DFT results

| Crystal | Symmetry | System | Functional | Remark | Result |
|---|---|---|---|---|---|
| Pb2AlTaO6 | No. 148 | - | PBEsol | - | hole effective mass (harmonic mean over directions) 0.430 m_e; GH 96.92 GPa; Hill-averaged Young's modulus 248.0 GPa; elastic constant C11 324.3 GPa; elastic constant C12 124.3 GPa |
| NiAs-type barium monoxide | No. 194 | - | AM05 | - | hole effective mass (harmonic mean over directions) 0.779 m_e |
| C4H12Br6O4Ta2 | P-1 | at 1 GPa | HSE12+SOC | doubtful | hole effective mass (harmonic mean over directions) 4.186 m_e |
| Cs3TaO4 | No. 121 | - | PBEsol | - | hole effective mass (harmonic mean over directions) 2.353 m_e; GH 7.36 GPa; Hill-averaged Young's modulus 20.36 GPa; elastic constant C11 38.69 GPa; elastic constant C12 22.94 GPa |
| Ca3Li2Zn2P4 | P-3m1 | - | r2SCAN+SOC | - | hole effective mass (harmonic mean over directions) 0.310 m_e |
| Sc3Ga5N8 | I-4m2 | - | PBEsol | - | hole effective mass (harmonic mean over directions) 1.511 m_e; GH 60.95 GPa; Hill-averaged Young's modulus 162.9 GPa; highest zone-center phonon frequency of the computed cell 666.0 1/cm; median energy of optical transitions 5.918 eV; ScN–GaN mixing energy (F-43m endmembers as reference) 80.88 meV/atom |
| ScSb2O4Cl | P4/mmm | - | SCAN+rVV10 | - | hole effective mass (harmonic mean over directions) 0.706 m_e |
| Sc3Al3PNO6 | No. 8 | - | PBEsol | - | hole effective mass (harmonic mean over directions) 1.143 m_e; highest zone-center phonon frequency of the computed cell 701.5 1/cm |
| Hf2TaIrO8 | No. 35 | - | r2SCAN | - | hole effective mass (harmonic mean over directions) 1.845 m_e; GH 91.56 GPa; Hill-averaged Young's modulus 244.7 GPa; Poisson's ratio νH in the Hill approximation 0.337; longitudinal acoustic velocity (polycrystalline average) 6.113 km/s |
| Ag2TiS2Te | No. 36 | - | PBEsol | - | hole effective mass (harmonic mean over directions) 0.587 m_e |
| Na4K2I5Cl | No. 12 | +2.4% shear strain between [010] and [001] | WC | - | hole effective mass (harmonic mean over directions) 0.965 m_e |
| HfNF | R-3m | - | TASK | - | hole effective mass (harmonic mean over directions) 1.320 m_e |
| CsSbN2 | No. 227 | - | r2SCAN | doubtful | hole effective mass (harmonic mean over directions) 1.513 m_e |
| MgK2SnS4 | No. 111 | on the lattice of MgAg2SnS4 | HSE06 | doubtful | hole effective mass (harmonic mean over directions) 2.053 m_e |
| CsPdO6Cl | P312 | - | r2SCAN | doubtful: two programs disagree under PBEsol | hole effective mass (harmonic mean over directions) 3.925 m_e |
| CoSnCl2F4 | P-1 | - | r2SCAN | doubtful: it relaxed to a cell whose proportions differ from the given one's by over 8% | hole effective mass (harmonic mean over directions) 5.868 m_e; GH 21.20 GPa; Hill-averaged Young's modulus 51.92 GPa; highest zone-center phonon frequency of the computed cell 540.0 1/cm; largest single-site spin moment (m_max) 2.658 Bohr magnetons; CoSnF6–CoSnCl6 mixing energy (R-3 endmembers as reference) 46.27 meV/atom |
| double perovskite strontium aluminum niobate | - | +3% biaxial strain in the (001) plane, other dimensions held | LMBJ | doubtful | hole effective mass (harmonic mean over directions) 1.425 m_e |
| KFeSe2 | No. 15 | - | PBEsol | doubtful: the gap is so narrow that the bands may be inverted | hole effective mass (harmonic mean over directions) 0.948 m_e |
| tetrafluorosilane | No. 15 | +2% biaxial strain in the (001) plane, other dimensions held | r2SCAN+D3(BJ) | doubtful | hole effective mass (harmonic mean over directions) 7.199 m_e |
| BaBi2Ga2O7 | No. 155 | on the lattice of BaBi2Al2O7 | PBEsol | - | hole effective mass (harmonic mean over directions) 1.327 m_e |
| SrMg2P2 | No. 139 | - | TM | - | hole effective mass (harmonic mean over directions) 0.486 m_e |
| KGeO6I | P312 | - | OFR2 | doubtful | hole effective mass (harmonic mean over directions) 5.289 m_e |